When In2CdGeN4 (space group I-42m) is calculated with DFT-r2SCAN, the volume of the conventional unit cell (16 atoms) is 229.0 Å³ and the volume per atom is 14.31 Å³.

We ran DFT-r2SCAN on AgAuAl (space group Fmm2) and found that its volume of the conventional unit cell is 196.6 Å³ and its number of atoms in the cell is 12.

When ordered NbCoSi0.25Ge0.75 (space group P-43m) is calculated with DFT-PBEsol, the volume of the conventional unit cell is 177.8 Å³ and the number of atoms in the cell is 12.

When PtGe (space group F-43m) is calculated with revTPSS, the volume of the conventional unit cell (8 atoms) is 171.8 Å³ and the volume per atom is 21.48 Å³.

When BiAg2NaF6 (space group Fm-3m) is calculated with r²SCAN+rVV10, the volume of the conventional unit cell is 642.8 Å³ and the number of atoms in the cell is 40.

We ran rMS-RPBEl on Li2InCl3 (space group Immm) and found that its volume of the conventional unit cell (12 atoms) is 288.5 Å³.

We ran DFT-r2SCAN on Pt3ZnO7 (space group P63) and found that its volume of the conventional unit cell is 521.8 Å³ and its number of atoms in the cell is 44.

We ran DFT-r2SCAN on NiCs3F5 (space group P4/mbm) and found that its volume of the conventional unit cell (18 atoms) is 397.7 Å³.

We ran DFT-r2SCAN on Mn2Rb3Br7 (space group P63) and found that its volume of the conventional unit cell is 880.3 Å³ and its number of atoms in the cell is 24.

When ordered Cs0.25Rb0.25K0.5CdAs (space group C2/m) is calculated with PET-OMAD-S (machine-learned potential), the volume of the conventional unit cell is 747.8 Å³, the number of atoms in the cell is 24 and the volume per atom is 31.16 Å³.

When Rb2Se3 (space group Cmc21) is calculated with r²SCAN+rVV10, the volume of the conventional unit cell (20 atoms) is 660.8 Å³.

We ran WC on NbTaTi2Si8 (space group Pm) and found that its volume of the conventional unit cell is 173.3 Å³ and its number of formula units Z is 1.